DFT results

At the r2SCAN+rVV10 level, Tl2ReI2Br4 in C2/m, No. 12 shows an effective hole mass parallel to a of 1.8 mₑ, a hole mass along the b-axis of 2.8 mₑ and a hole effective mass perpendicular to the ab plane of 13 mₑ.
According to r2SCAN, lanthanum gallium tin germanide (LaGaSnGe) in Pmmm, No. 47 has a D(EF) of 0.42 per eV per atom.
At the r2SCAN level, Fe60B34Nb6 metallic glass (remark: a learned potential made the glass) shows a density of 7.156 g/cm³ and an energy of formation of -0.065 eV atom⁻¹.
According to r2SCAN, LaRuGeSi2 in I4mm, No. 107 has an unscreened Drude plasma energy of 4.04 eV, a minimum unscreened ħω_p over polarizations of 3.61 eV, a lowest plasmon excitation energy of 15.93 eV, a total solar absorptance of an opaque surface of 44 %, a T_lum (film thickness 10 nm) of 23 % and a spectral width of the indefinite-permittivity range of 0.00 eV.
At the r2SCAN level, Sr2PtCmO6 in P21/c, No. 14 shows a Drude plasma frequency of 1.03 eV, a square root of the mean-square Fermi velocity of 0.86 ×10⁵ m/s, a product of electrical resistivity ρ and carrier mean free path λ of 43.6 ×10⁻¹⁶ Ω m², a plasma frequency along the direction where it is lowest of 0.96 eV, a largest principal plasma frequency of 1.12 eV and a product of resistivity and electron mean free path along the most favourable axis of 36.7 ×10⁻¹⁶ Ω m².
According to PET-OMAD-S (machine-learned potential), the Au-Al compound Au2Al in C2/m, No. 12 has a lowest zone-center optical phonon frequency (negative if imaginary) of 58.95 cm^-1.
At the r2SCAN level, PaSc2Co2 in Immm shows a number of electrons in occupied 6d states per Pa atom of 3.9, an occupied Pa 6d band center relative to the Fermi level of -2.52 eV, a number of electrons in occupied 5f states per Pa atom of 1.8, an occupied Pa 5f band center relative to the Fermi level of -1.70 eV, a number of electrons in occupied 3d states per Sc atom of 1.7 and an occupied Sc 3d band center relative to the Fermi level of -1.58 eV.
At the r2SCAN level, anatase-type zirconium dioxide shows a net magnetization of 0.00 μ_B/atom.